Simulation summary

[r²SCAN] KMnF4 (potassium tetrafluoromanganate(III)) in P21/c, #14: volume of the conventional unit cell (12 atoms) = 171.8 Å³
[PET-OMat-S (machine-learned potential)] zinc blende magnesium selenide: volume of the conventional unit cell (Z = 4) = 215.9 Å³
[r²SCAN] alpha-B in R-3m: volume of the conventional unit cell (hexagonal axes) = 260.3 Å³, number of atoms in the cell = 36
[PET-OMat-S+D3(BJ) (machine-learned potential)] Gd2OS2 in P21/c, #14: volume of the conventional unit cell (Z = 4) = 389.4 Å³
[PBE] BaMn2As2 (barium manganese arsenide) in I4/mmm, #139 (remark: not the ground state): volume of the conventional unit cell (10 atoms) = 204.9 Å³, volume per atom = 20.49 Å³
[r²SCAN] LiLaSnP2 in P21/m: volume of the conventional unit cell = 228.5 Å³, number of formula units Z = 2
[MACE-MPA-0 (machine-learned potential)] YSrO2I in I4mm, #107: volume of the conventional unit cell = 233.5 Å³, number of formula units Z = 2
[r²SCAN] ZnCuBa2 in P63/mmc, #194: volume of the conventional unit cell = 304.2 Å³, number of atoms in the cell = 8, volume per atom = 38.02 Å³
[r²SCAN] Hf2CuIn in P4/mmm: volume of the conventional unit cell = 75.68 Å³, number of formula units Z = 1, volume per atom = 18.92 Å³
[SevenNet-0 (machine-learned potential)] V2NiSi2 in Immm: volume of the conventional unit cell (Z = 2) = 127.0 Å³
[r2SCAN+rVV10] AsF5 in I4/m: volume of the conventional unit cell = 145.9 Å³, number of formula units Z = 2
[r2SCAN+U+rVV10] beta-iron(II) molybdate: volume of the conventional unit cell (Z = 8) = 653.3 Å³